NbMnCoIr (space group Pmmm) by DFT-r2SCAN → energy above hull 73 meV/atom, cohesive energy 5.70 eV/atom, states at Fermi level 0.45 per eV per atom, unenhanced Sommerfeld coefficient 4.24 mJ/(mol K²), density 11.42 g/cm³, formation energy with spin-orbit coupling -0.321 eV/atom
Ca$_3$Pt$_2$Sb$_3$ (space group Cmcm) by DFT-r2SCAN → energy above hull 25 meV/atom, cohesive energy 4.22 eV/atom, states at Fermi level 0.26 per eV per atom, unenhanced Sommerfeld coefficient 4.80 mJ/(mol K²), density 7.48 g/cm³, formation energy with spin-orbit coupling -1.045 eV/atom
Zr$_2$Pd$_4$Cu$_3$ (space group C2/m) by DFT-r2SCAN → energy above hull 79 meV/atom, cohesive energy 4.89 eV/atom, states at Fermi level 0.46 per eV per atom, unenhanced Sommerfeld coefficient 9.72 mJ/(mol K²), density 9.75 g/cm³
ordered ZrSn$_{0.5}$Ge$_{0.5}$Te (space group P-4m2) by DFT-r2SCAN → energy above hull 11 meV/atom, cohesive energy 4.67 eV/atom, states at Fermi level 0.16 per eV per atom, unenhanced Sommerfeld coefficient 1.11 mJ/(mol K²), density 7.52 g/cm³, formation energy with spin-orbit coupling -0.822 eV/atom
YMg$_4$Rh (space group Pmma) by DFT-r2SCAN → energy above hull 32 meV/atom, cohesive energy 3.04 eV/atom, states at Fermi level 0.59 per eV per atom, unenhanced Sommerfeld coefficient 8.40 mJ/(mol K²), density 3.63 g/cm³
La$_4$AgC (space group C2/c) by DFT-r2SCAN → energy above hull 80 meV/atom, cohesive energy 4.49 eV/atom, states at Fermi level 1.10 per eV per atom, unenhanced Sommerfeld coefficient 15.54 mJ/(mol K²), density 6.23 g/cm³
SrMgAg4Al2 (space group R-3m) by DFT-r2SCAN → energy above hull 96 meV/atom, cohesive energy 2.94 eV/atom, states at Fermi level 0.38 per eV per atom, unenhanced Sommerfeld coefficient 7.12 mJ/(mol K²), density 6.02 g/cm³
CaFeSn$_3$ (space group I4mm) by DFT-r2SCAN → energy above hull 213 meV/atom, cohesive energy 3.42 eV/atom, states at Fermi level 0.51 per eV per atom, unenhanced Sommerfeld coefficient 6.00 mJ/(mol K²), density 6.05 g/cm³, formation energy with spin-orbit coupling -0.117 eV/atom
Y$_2$ScPd$_3$ (space group P-3m1) by DFT-r2SCAN → energy above hull 44 meV/atom, cohesive energy 4.97 eV/atom, states at Fermi level 0.60 per eV per atom, unenhanced Sommerfeld coefficient 8.46 mJ/(mol K²), density 7.39 g/cm³
SrAg$_2$InGa (space group Imm2) by DFT-r2SCAN → energy above hull 27 meV/atom, cohesive energy 2.89 eV/atom, states at Fermi level 0.40 per eV per atom, unenhanced Sommerfeld coefficient 4.75 mJ/(mol K²), density 6.86 g/cm³
RuRhSi2 (space group Cm) by DFT-r2SCAN → energy above hull 81 meV/atom, cohesive energy 5.94 eV/atom, states at Fermi level 0.29 per eV per atom, unenhanced Sommerfeld coefficient 2.76 mJ/(mol K²), density 8.45 g/cm³
Ti3V2Si3 (space group P63/mcm) by DFT-r2SCAN → energy above hull 0.0 meV/atom, states at Fermi level 0.44 per eV per atom, unenhanced Sommerfeld coefficient 8.32 mJ/(mol K²), density 4.79 g/cm³
Zr$_6$PtIn (space group Pm-3) by DFT-r2SCAN → energy above hull 32 meV/atom, cohesive energy 5.71 eV/atom, states at Fermi level 1.11 per eV per atom, unenhanced Sommerfeld coefficient 20.96 mJ/(mol K²), density 8.40 g/cm³, formation energy with spin-orbit coupling -0.436 eV/atom
W$_2$Mo (space group Fmmm) by DFT-r2SCAN → energy above hull 6 meV/atom, cohesive energy 7.19 eV/atom, states at Fermi level 0.42 per eV per atom, unenhanced Sommerfeld coefficient 2.97 mJ/(mol K²), density 16.22 g/cm³, formation energy with spin-orbit coupling 0.006 eV/atom
BaUTe$_4$ (space group C2/m) by r2SCAN+rVV10 → energy above hull 0.0 meV/atom, cohesive energy 4.30 eV/atom, states at Fermi level 0.44 per eV per atom, unenhanced Sommerfeld coefficient 6.18 mJ/(mol K²), density 7.09 g/cm³, formation energy with spin-orbit coupling -1.244 eV/atom
Zr$_4$ZnAlC$_2$ (space group P-6m2) by DFT-r2SCAN → energy above hull 92 meV/atom, cohesive energy 6.04 eV/atom, states at Fermi level 0.65 per eV per atom, unenhanced Sommerfeld coefficient 12.16 mJ/(mol K²), density 5.79 g/cm³